Simulation summary

DFT-r2SCAN gives monoclinic Y2MgZr3N6 [C2/m] a real dielectric function ε1(633 nm) of -0.20 and a dielectric loss factor ε″ at 633 nm wavelength of 0.94.
DFT-r2SCAN gives orthorhombic Lu2Ir3Si5 [Ibam] a real dielectric function ε1(633 nm) of 2.7 and a dielectric loss factor ε″ at 633 nm wavelength of 13.
DFT-r2SCAN gives ScCuSi [P21/m] a real dielectric function ε1(633 nm) of 8.3 and a dielectric loss factor ε″ at 633 nm wavelength of 21.
DFT-r2SCAN predicts that Hf3Mn2Ga [P4/mmm] has a real dielectric function ε1(633 nm) of 16 and a dielectric loss factor ε″ at 633 nm wavelength of 27.
DFT-r2SCAN gives orthorhombic Ca3Zn2In [Cmmm] a real dielectric function ε1(633 nm) of -4.1 and a dielectric loss factor ε″ at 633 nm wavelength of 11.
DFT-r2SCAN gives hexagonal Rh6ZnP4 [P-6m2] a real dielectric function ε1(633 nm) of 7.6 and a dielectric loss factor ε″ at 633 nm wavelength of 18.
DFT-r2SCAN gives tetragonal Cu5InGe [P4/mmm] a real dielectric function ε1(633 nm) of -10 and a dielectric loss factor ε″ at 633 nm wavelength of 8.5.
DFT-r2SCAN predicts that rhombohedral MgCu4Ge2 [R-3m] has a real dielectric function ε1(633 nm) of -9.0 and a dielectric loss factor ε″ at 633 nm wavelength of 15.
DFT-r2SCAN gives AgGa9Al2 [C2/m] a real dielectric function ε1(633 nm) of -35 and a dielectric loss factor ε″ at 633 nm wavelength of 36.
DFT-r2SCAN predicts that tetragonal Hg2Cd [I4/mmm] has a real dielectric function ε1(633 nm) of -23 and a dielectric loss factor ε″ at 633 nm wavelength of 14.
DFT-r2SCAN predicts that orthorhombic Ba2Ni3Ga5 [Ibam] has a real dielectric function ε1(633 nm) of -4.5 and a dielectric loss factor ε″ at 633 nm wavelength of 14.
DFT-r2SCAN predicts that monoclinic Sr2Ru2As2N [C2/m] has a real dielectric function ε1(633 nm) of 1.2 and a dielectric loss factor ε″ at 633 nm wavelength of 12.